Compound	Symmetry	Functional	Result
Y2Ir2Ge	C2/c, No. 15	r2SCAN	Ge 4p orbital occupancy per atom 2.9; occupied Ge 4p band center relative to the Fermi level -3.75 eV
Ba2Pt3	Cmce	r2SCAN	Ba 5p orbital occupancy per atom 6.0; occupied Ba 5p band center relative to the Fermi level -13.91 eV; Pt 5d orbital occupancy per atom 9.3; occupied Pt 5d band center relative to the Fermi level -3.00 eV
ZrRhPdZn	F-43m, No. 216	r2SCAN	Zr 4d orbital occupancy per atom 3.0; occupied Zr 4d band center relative to the Fermi level -3.09 eV; Rh 4d orbital occupancy per atom 8.5; occupied Rh 4d band center relative to the Fermi level -2.78 eV; Pd 4d orbital occupancy per atom 9.3; occupied Pd 4d band center relative to the Fermi level -3.93 eV
Sr4CaY3Te8	R-3m, No. 166	r²SCAN+rVV10	Y 4d orbital occupancy per atom 2.1; Te 5s orbital occupancy per atom 1.7; occupied Te 5s band center relative to the Fermi level -12.47 eV; Te 5p orbital occupancy per atom 5.0; occupied Te 5p band center relative to the Fermi level -4.09 eV
Y2InAl2	Cmmm	r2SCAN	Al 3p orbital occupancy per atom 2.2; occupied Al 3p band center relative to the Fermi level -2.57 eV
Na3TcCl7	Cm, No. 8	r²SCAN+rVV10	Tc 4d orbital occupancy per atom 5.1; barycentre of the filled part of the Tc 4d band referenced to the valence band edge E_v -2.81 eV; Cl 3p orbital occupancy per atom 5.5; barycentre of the filled part of the Cl 3p band referenced to the valence band edge E_v -1.82 eV
C17H13F5N2O2	P-1, No. 2	r²SCAN+rVV10	N 2p orbital occupancy per atom 3.7; barycentre of the filled part of the N 2p band referenced to the valence band edge E_v -5.65 eV; F 2p orbital occupancy per atom 5.2; barycentre of the filled part of the F 2p band referenced to the valence band edge E_v -6.58 eV
SrUF6	Fm-3m, No. 225	r²SCAN+U	U 6d orbital occupancy per atom 1.1; barycentre of the filled part of the U 6d band referenced to the valence band edge E_v -5.55 eV; U 5f orbital occupancy per atom 2.6; barycentre of the filled part of the U 5f band referenced to the valence band edge E_v -1.27 eV; F 2p orbital occupancy per atom 5.5; barycentre of the filled part of the F 2p band referenced to the valence band edge E_v -4.89 eV
SrLaIr4Ge4	P4/mmm, No. 123	r2SCAN	La 5d orbital occupancy per atom 2.1; occupied La 5d band center relative to the Fermi level -3.22 eV; La 4f orbital occupancy per atom 0.2; occupied La 4f band center relative to the Fermi level -2.33 eV; Ir 5d orbital occupancy per atom 8.1; occupied Ir 5d band center relative to the Fermi level -3.31 eV
KSr2RuO5	Immm, No. 71	r2SCAN	K 3p orbital occupancy per atom 6.0; barycentre of the filled part of the K 3p band referenced to the valence band edge E_v -12.55 eV; Ru 4d orbital occupancy per atom 5.6; barycentre of the filled part of the Ru 4d band referenced to the valence band edge E_v -3.99 eV; O 2p orbital occupancy per atom 5.1; barycentre of the filled part of the O 2p band referenced to the valence band edge E_v -2.21 eV
Mg4Pt2Zn	R-3m, No. 166	r2SCAN	Pt 5d orbital occupancy per atom 9.5; occupied Pt 5d band center relative to the Fermi level -3.37 eV; Zn 3d orbital occupancy per atom 10; occupied Zn 3d band center relative to the Fermi level -7.63 eV
TaNb2Sn	P4_2/mmc, No. 131	r2SCAN	Sn 5p orbital occupancy per atom 2.9; occupied Sn 5p band center relative to the Fermi level -3.30 eV